{"formula": "cubic TaNi4Pb", "sg": "F-43m, no. 216", "xc": "DFT-r2SCAN", "net magnetic moment [μB/formula unit]": 1.13}
{"formula": "orthorhombic CaNi5Si3", "sg": "Cmcm, no. 63", "xc": "DFT-r2SCAN", "magnetic moment per formula unit [μB]": 0.00}
{"formula": "orthorhombic Na2MgBr4", "sg": "Cmmm, no. 65", "xc": "r2SCAN+rVV10", "magnetic moment per formula unit [μB]": 0.00}
{"formula": "orthorhombic LaCuZn3", "sg": "Cmcm, no. 63", "xc": "r2SCAN+rVV10", "net moment per formula unit [μB]": 0.00}
{"formula": "Li2GeIrO6", "sg": "Pnn2", "xc": "DFT-r2SCAN", "total spin moment [μB per formula unit]": 0.00}
{"formula": "α-lead(II) orthovanadate", "xc": "r2SCAN+U", "total magnetic moment [μB per formula unit]": 0.00}
{"formula": "trigonal CsPb2BiF8", "sg": "P-3m1, no. 164", "xc": "DFT-HSE06", "magnetic moment per formula unit [μB]": 0.00}
{"formula": "tetragonal Cs2AgHgCl6", "sg": "I4/mmm, no. 139", "xc": "r2SCAN+rVV10", "total spin moment [μB/formula unit]": 0.00}
{"formula": "rhombohedral ScPa3N6", "sg": "R-3, no. 148", "xc": "DFT-r2SCAN", "magnetic moment [μB/formula unit]": 0.00}
{"formula": "triclinic CsMo(AsO4)2", "sg": "P-1, no. 2", "xc": "r2SCAN+U", "total spin moment [μB per formula unit]": 1.00}
{"formula": "trigonal NaCuCoTeSe", "sg": "P3m1, no. 156", "xc": "DFT-r2SCAN", "remark": "another spin order may be lower", "magnetic moment [μB/formula unit]": 2.36}
{"formula": "triclinic LiAg7Hg3Sn4TcTe8Se8", "sg": "P1, no. 1", "xc": "r2SCAN+rVV10", "total spin moment per formula unit [μB]": 0.00}